DFT results

PdAu4Sn (space group C2/m), (010) in-plane biaxial strain of +1.5% | r2SCAN | longest distance from Pd to its first shell of neighbours 3.073 Å | strain normal to the (010) plane -2.297 %
Fe2Pt2PdNi2 (space group C2/m), -0.5% uniaxial deformation along [001] | PBEsol | longest distance from Pd to its first shell of neighbours 2.672 Å | mean transverse strain 0.190 %